Calculated properties

Calculations on K2HgO2 (I4/mmm) with r2SCAN yield a unit-cell volume (Z = 2) of 212.1 Å³.